Calculated properties

Q: What does rev-vdW-DF2 give for Cu2WTe4 [P-421c]?
A: The cell volume V is 2118 Å³ and the number of formula units Z is 10.

Q: What does r2SCAN+rVV10 give for Pt6TeSe7 [Cm]?
A: The cell volume V (28 atoms) is 572.7 Å³.

Q: What does optPBE-vdW give for MoWRh6Al4 [I4/mmm]?
A: The unit-cell volume is 336.5 Å³, the number of formula units Z is 2 and the volume per atom is 14.02 Å³.

Q: What does DFT-r2SCAN give for alpha-germanium monoselenide [Pnma]?
A: The unit cell volume (8 atoms) is 198.4 Å³.

Q: What does DFT-r2SCAN give for Y2Ni2In [Cmmm]?
A: The cell volume (Z = 2) is 203.3 Å³.

Q: What does DFT-PBEsol give for Pb3Cd2Se5 [R-3m]?
A: The cell volume (hexagonal axes) is 775.9 Å³ and the number of atoms in the cell is 30.

Q: What does MS1 give for K2Al2Po3Te [Fmm2]?
A: The volume of the conventional unit cell (32 atoms) is 1130 Å³ and the volume per atom is 35.32 Å³.

Task: estimate the DFT-r2SCAN result for NiZn8 [I4/mmm].
Answer: unit cell volume (Z = 2) 240.0 Å³

Q: What does HSE06+D3 give for Zn9O8(OH)F [Pnma]?
A: The unit cell volume (80 atoms) is 892.0 Å³.

Q: What does DFT-r2SCAN give for HfPdZn [P-62m]?
A: The volume of the conventional unit cell is 151.7 Å³ and the number of atoms in the cell is 9.

Q: What does r2SCAN+rVV10 give for Ba10CuB5N12 [Pnnm]?
A: The unit cell volume is 1089 Å³ and the number of atoms in the cell is 56.

Q: What does r2SCAN+U give for YWO4 [Cmmm]?
A: The unit cell volume is 156.8 Å³, the number of formula units Z is 2 and the volume per atom is 13.07 Å³.